Calculated properties

Compound  Theory  Remark  ε(0)
amorphous Si73Al20B7 oxynitride with 65% N  DFT (r2SCAN)  a learned potential made the glass  7.868
a-Al<sub>0.7</sub>Hf<sub>0.22</sub>Si<sub>0.08</sub>O<sub>0.93</sub>N<sub>0.48</sub>  DFT (r2SCAN)  a learned potential made the glass  12.341
amorphous B57Mg31Si12 oxide  DFT (r2SCAN)  a learned potential made the glass  5.635
a-In<sub>0.63</sub>Zn<sub>0.32</sub>Ga<sub>0.05</sub>O<sub>1.34</sub>  DFT (r2SCAN)  a learned potential made the glass  14.9
a-Zn<sub>0.46</sub>In<sub>0.32</sub>Ga<sub>0.22</sub>O<sub>1.27</sub>  DFT (r2SCAN)  a learned potential made the glass  13.3
a-Hf<sub>0.95</sub>Zr<sub>0.05</sub>O<sub>2</sub>  DFT (r2SCAN)  a learned potential made the glass  19.274
a-S<sub>72</sub>Ge<sub>28</sub>  DFT (r2SCAN)  a learned potential made the glass  5.773
amorphous Al64Si29La7 oxynitride with 22% N  DFT (r2SCAN)  a learned potential made the glass  9.353
a-Se<sub>75</sub>As<sub>19</sub>Ge<sub>6</sub>  DFT (r2SCAN)  a learned potential made the glass  9.940
a-Al<sub>2</sub>O<sub>3</sub>-TiO<sub>2</sub>-SiO<sub>2</sub> (29.4 mol% TiO<sub>2</sub> and 23.5 mol% SiO<sub>2</sub>, balance Al<sub>2</sub>O<sub>3</sub>)  DFT (r2SCAN)  a learned potential made the glass  10.284
a-Te<sub>48</sub>Ge<sub>22</sub>Sb<sub>20</sub>Se<sub>10</sub>  DFT (r2SCAN)  a learned potential made the glass  28.060
a-ZnO-In<sub>2</sub>O<sub>3</sub>-SnO<sub>2</sub>-GeO<sub>2</sub> (14.2 mol% SnO<sub>2</sub>, 13.1 mol% GeO<sub>2</sub> and 9.3 mol% In<sub>2</sub>O<sub>3</sub>, balance ZnO)  DFT (r2SCAN)  a learned potential made the glass  12.4